crystal	theory	remark	result
chalcopyrite MgGeAs2(001) on top of cubic CdS(100)	r2SCAN+rVV10 with HSE06 band edges	not checked against measurements	VBO (MgGeAs2 − CdS) 0.97 eV; CBO (MgGeAs2 − CdS) 0.38 eV
perovskite KMgH3(110) on top of cubic CoAl2O4(110)	r2SCAN+rVV10 with HSE06 band edges	-	VBO (KMgH3 − CoAl2O4) -0.25 eV; CBO (KMgH3 − CoAl2O4) -1.72 eV
cubic PbSe(110) on top of cubic GaP(110)	r2SCAN+rVV10 with HSE06 band edges	-	VBO (PbSe − GaP) 0.268 eV; CBO (PbSe − GaP) -1.63 eV
hexagonal LaSeF(10-10) on top of monoclinic Al2O3(100)	r2SCAN+rVV10 with HSE06 band edges	-	VBO (LaSeF − Al2O3) 2.23 eV; CBO (LaSeF − Al2O3) -1.96 eV